DFT results

formula  symmetry  method  result
PbBiTeI3  P-4m2  r2SCAN+rVV10  cell volume V 992.4 Å³; number of formula units Z 4
AcBa₂N₂  P-3m1, no. 164  r2SCAN+rVV10  cell volume V 143.9 Å³; number of formula units Z 1
Bi₂SbTe₃  P-3m1, no. 164  rev-vdW-DF2  cell volume V 409.4 Å³; number of formula units Z 2
Hf₃O₁₅Zr₅  Fmm2, no. 42  DFT (r2SCAN)  cell volume V 2140 Å³; number of atoms in the cell 184
K4Si23  Pm-3n  DFT (PBE)  cell volume V 1108 Å³; number of atoms in the cell 54
SrRhGa  P4/nmm  DFT-LDA  cell volume V (6 atoms) 133.3 Å³; volume per atom 22.22 Å³
Al₆CoPtRh₄  Amm2, no. 38  DFT (PBEsol)  cell volume V (24 atoms) 313.3 Å³
Sm2BiHO  I-4m2  DFT (r2SCAN)  cell volume V (10 atoms) 197.4 Å³
LiNaTe₄Zn₃  P-43m, no. 215  DFT (PBEsol)  cell volume V 243.7 Å³; number of atoms in the cell 9; volume per atom 27.08 Å³
HfN₆Zr₅  P-6m2, no. 187  DFT (PBE)  cell volume V (Z = 1) 144.0 Å³; volume per atom 12.00 Å³
half-Heusler NiSnTi  F-43m, no. 216  r2SCAN+D4  cell volume V (Z = 4) 204.4 Å³
FeH₆Sr₂  Fm-3m, no. 225  DFT (PBEsol)  cell volume V (36 atoms) 396.4 Å³